Calculated properties

Crystal; Space group; Theory; Conventional cell volume (Z = 4) [Å³]
gamma-CuBr; F-43m; MACE-MPA-0 (machine-learned potential); 189.8